{"formula": "trigonal La₂O₂Se", "sg": "P-3m1", "case": "selenium on the oxygen site (Se_O), defect formation energy minimized over growth conditions", "xc": "r2SCAN with HSE06 band edges", "defect formation energy with E_F halfway between the VBM and CBM [eV]": 1.86}
{"formula": "ZnWO4", "sg": "P2/c", "case": "Cl on O's site, site 4g at 0.24 0.12 0.6", "xc": "hybrid DFT (HSE06)", "(+/0) donor level above the valence band [eV]": 3.39, "(+/0) donor level below the conduction band [eV]": 0.99, "(0/−) acceptor level above the valence band [eV]": 3.59, "(0/−) acceptor level below the conduction band [eV]": 0.80}
{"formula": "rhombohedral YSc(BO₃)₂", "sg": "R-3", "case": "at a temperature of 600 K", "xc": "DFT (r2SCAN)", "frequency ω at which the normalized cumulative κ_L reaches 50% [cm^-1]": 84, "frequency ω at which the normalized cumulative κ_L reaches 90% [cm^-1]": 252}
{"formula": "tetragonal CuHg₂BS₄", "sg": "I-4", "case": "europium on the mercury site (Eu_Hg), growth environment most conducive to this defect, lattice site 2c (0, 0.5, 0.25)", "xc": "r2SCAN with HSE06 band edges", "remark": "further charges may be stable", "defect formation energy at the valence band maximum (q = 0) [eV]": 0.72, "defect formation energy at the valence band maximum (q = -1) [eV]": 2.41}
{"formula": "tetragonal AgGa₅Se₄S₄", "sg": "P-42m", "xc": "HSE06 + spin-orbit coupling", "undoped electrical conductivity over relaxation time along the a axis at 900 K [×10¹⁸ per Ω m s]": 0.00095, "relaxation-time-normalized electrical conductivity of the undoped crystal parallel to the c axis at 900 K [×10¹⁸ per Ω m s]": 0.00060}
{"formula": "orthorhombic Hf₃O₃N₂", "sg": "Cmcm", "case": "vacancy on the nitrogen sublattice (V_N)", "xc": "r2SCAN with HSE06 band edges", "remark": "further charges may be stable", "zero-phonon transition energy for electron capture by the q = +2 defect [eV]": 2.54, "Franck-Condon shift d_FC for capture of an electron by a center of charge +2 [eV]": 0.76, "mean phonon energy of the q → q − 1 electron-capture transition with q = +2 [meV]": 55, "lower-bound estimate of the Huang–Rhys parameter S for electron trapping in charge state +2": 13.9, "configuration-coordinate crossing-point barrier for electron capture by the +2 charge state [eV]": 1.05, "free-to-bound emission peak (radiative electron capture, initial q = +2) [eV]": 1.78}
{"formula": "calcium dialuminate (11-1) (C2/c) deposited on barium dititanate (001) (C2)", "xc": "r2SCAN+rVV10", "shortest nearest-neighbor distance across the interface [angstrom]": 1.79}
{"formula": "orthorhombic Ta₄W₃Rh", "sg": "Pmmm", "xc": "DFT (r2SCAN)", "Ta-5d N(E_F) per eV per Ta atom": 0.36, "W-5d N(E_F) per eV per W atom": 0.59, "Rh-4d N(E_F) per eV per Rh atom": 0.49}
{"formula": "MgSn", "sg": "R-3m", "xc": "DFT (r2SCAN)", "bulk modulus K [GPa]": 50}
{"formula": "tetragonal MgIn₂SnAs₄", "sg": "I-42m", "case": "magnesium on the indium site (Mg_In), defect formation energy minimized over growth conditions", "xc": "r2SCAN+rVV10 with HSE06 band edges", "defect formation energy with E_F halfway between the VBM and CBM [eV]": 0.54}
{"formula": "rhombohedral In₈As₇Sb", "sg": "R3", "xc": "DFT (r2SCAN)", "V/N [A^3/atom]": 26.8}
{"formula": "Fe6NiPt", "sg": "P4/mmm", "xc": "DFT (r2SCAN)", "density of states within about 0.4 eV of the Fermi energy [states/eV per atom]": 0.691, "spin polarisation near the Fermi level [%]": -62.99, "largest local spin magnetic moment μ_spin [μ_B]": 3.032}
{"formula": "gallium antimonide (110) (F-43m) deposited on lanthanum aluminate (11-20) (R-3c)", "xc": "r2SCAN+rVV10", "work of separation (WoS) [J m⁻²]": 0.734, "shortest nearest-neighbor distance across the interface [angstrom]": 1.94, "interface dipole potential [eV]": 0.912}
{"formula": "glassy HfO₂", "case": "cobalt at an interstitial site (Coᵢ), site-to-site average", "xc": "hybrid DFT (HSE06)", "remark": "this method failed its lab check; a learned potential made the glass", "effective correlation energy U for charge state +2 [eV]": 2.33, "effective correlation energy U for charge state +1 [eV]": 1.12}
{"formula": "triclinic C₁₂H₁₆N₂O₅", "sg": "P-1", "xc": "r2SCAN+rVV10", "m_e* [m₀]": 3.10}
{"formula": "orthorhombic YCoB₄", "sg": "Pbam", "xc": "DFT (r2SCAN)", "V/N [A^3/atom]": 9.5}
{"formula": "Pb on amorphous ZrO2", "xc": "DFT (r2SCAN)", "remark": "a learned potential made the glass", "work function of the separated electrode [eV]": 3.85, "unrelaxed W_sep [J m⁻²]": 0.194}
{"formula": "tetragonal FeAl", "sg": "P4/mmm", "xc": "r2SCAN+DMFT at 600 K with a fixed double counting", "percentage of magnetic-ion-derived states at the poorer edge of the DMFT gap E_g, reported as 0 if E_g is zero or set by a wide band [%]": 0.00}
{"formula": "tetragonal BaAu₃Ga₄", "sg": "P4/mmm", "xc": "DFT (r2SCAN)", "remark": "metallic, and in good metals electrons carry most of the heat", "B/G": 3.18, "P-wave velocity V_P [km s⁻¹]": 3.26, "transverse wave speed c_T [km s⁻¹]": 1.53, "mean sound speed [km s⁻¹]": 1.73, "Debye temperature T_D [K]": 185, "minimum lattice thermal conductivity [W m⁻¹ K⁻¹]": 0.46}
{"formula": "orthorhombic Sr₂ZnHfS₅(130)", "sg": "Cmc2₁", "case": "top layer S, then S and S", "xc": "DFT (r2SCAN)", "energy of filled surface states above the top of the valence band [eV]": 0.10, "mean in-plane tensile surface stress [N/m]": -0.3}
{"formula": "monoclinic Ti₂Ag₃", "sg": "C2/m", "xc": "EAM (force field)", "lowest ω_opt(Γ) (< 0 if imaginary) [cm^-1]": 108.5}
{"formula": "LuCoH3", "sg": "Cmcm", "xc": "r2SCAN shifted to the HSE06 gap", "refractive index n_a at 589 nm": 6.26, "refractive index along the b axis at 589 nm": 4.48, "refractive index along the c axis at 589 nm": 4.23}
{"formula": "orthorhombic MoGaAl₄", "sg": "Cmc2₁", "xc": "DFT (r2SCAN)", "mean net atomic charge of Mo from Bader analysis [e]": -1.46, "mean net atomic charge of Ga from Bader analysis [e]": -0.81, "mean net atomic charge of Al from Bader analysis [e]": 0.57}
{"formula": "monoclinic Pr₂Ni₅B₄", "sg": "C2/m", "xc": "DFT (r2SCAN)", "shear modulus μ [GPa]": 73.6, "modulus of elasticity [GPa]": 190, "Poisson's ratio": 0.29, "mass density [g/cc]": 7.49, "modulus of hydrostatic compression [GPa]": 154, "universal anisotropic index": 0.63}
{"formula": "monoclinic YSc₃O₆", "sg": "P2₁/m", "case": "at a temperature of 300 K", "xc": "DFT (r2SCAN)", "phonon thermal conductivity [W m⁻¹ K⁻¹]": 6.8, "k_L (no isotope scattering) [W m⁻¹ K⁻¹]": 6.9, "κ_lat (grain size 100 nm) [W m⁻¹ K⁻¹]": 5.2, "lattice thermal diffusivity (D_lat) [mm²/s]": 2.5, "C_V [MJ/(m³ K)]": 2.78, "C_v-weighted anharmonic phonon linewidth as % of frequency": 1.8}
{"formula": "Ba2SrSb2", "sg": "P21/c", "xc": "r2SCAN+rVV10", "Sr-site V_zz [×10²¹ V/m²]": 4.13, "EFG asymmetry parameter η at the Sr site": 0.31, "abs(C_Q) for Sr [MHz]": 30.5, "highest zero-field quadrupole resonance frequency of the Sr nuclei [MHz]": 5.04}
{"formula": "Pr2MoO6", "sg": "I41/acd", "xc": "DFT (r2SCAN)", "remark": "4f levels left out", "pressure coefficient of the band gap dE_g/dP [meV/GPa]": -47.1, "calculated V(dE_g/dV) [eV]": 5.16, "calculated rate of change of the minimum vertical gap with the natural logarithm of volume [eV]": 4.72, "modulus of hydrostatic compression [GPa]": 110}
{"formula": "orthorhombic Bi₂Fe₄O₉", "sg": "Pbam", "xc": "r2SCAN+U", "Bi-site V_zz [×10²¹ V/m²]": -55.1, "EFG asymmetry parameter η at the Bi site": 0.04, "abs(C_Q) for Bi [MHz]": 562, "highest zero-field quadrupole resonance frequency of the Bi nuclei [MHz]": 93.7}
{"formula": "orthorhombic Ti₃IrN", "sg": "Cmcm", "xc": "DFT (r2SCAN)", "imaginary part of the dielectric constant due to interband transitions at 0.5 eV": 56, "imaginary part of the dielectric constant due to interband transitions at 0.75 eV": 49, "imaginary part of the dielectric constant due to interband transitions at 1 eV": 38, "imaginary part of the dielectric constant due to interband transitions at 1.25 eV": 33, "imaginary part of the dielectric constant due to interband transitions at 1.5 eV": 31, "imaginary part of the dielectric constant due to interband transitions at 2 eV": 21}
{"formula": "triclinic C₁₆H₃₂N₈O₄PtS₄", "sg": "P-1", "xc": "r2SCAN+rVV10", "density-of-states mass of conduction electrons [m₀]": 9.1, "effective density of states at the conduction band edge at 300 K [per cm³]": 6.9e+20, "gap to the next-higher conduction band [eV]": 0.55, "valence-band density-of-states effective mass [m₀]": 20, "effective density of states for holes at T = 300 K [per cm³]": 2.2e+21, "valence-band separation E_v1 − E_v2 [eV]": 0.33}
{"formula": "BaCa(O2)2", "sg": "P-1", "case": "electrons", "xc": "r2SCAN + spin-orbit coupling", "absolute Seebeck coefficient S(T = 300 K) at doping level N = 1e+18 cm⁻³ [μV K⁻¹]": -482, "absolute Seebeck coefficient S(T = 300 K) at doping level N = 1e+19 cm⁻³ [μV K⁻¹]": -288, "absolute Seebeck coefficient S(T = 300 K) at doping level N = 1e+20 cm⁻³ [μV K⁻¹]": -119, "absolute Seebeck coefficient S(T = 300 K) at doping level N = 1e+21 cm⁻³ [μV K⁻¹]": -38}
{"formula": "rhombohedral BaSrPdZn", "sg": "R3m", "xc": "r2SCAN+rVV10", "Ba-site V_zz [×10²¹ V/m²]": -5.26, "EFG asymmetry parameter η at the Ba site": 0.00, "abs(C_Q) for Ba [MHz]": 30.0, "highest zero-field quadrupole resonance frequency of the Ba nuclei [MHz]": 15.0, "Sr-site V_zz [×10²¹ V/m²]": -0.10, "EFG asymmetry parameter η at the Sr site": 0.00}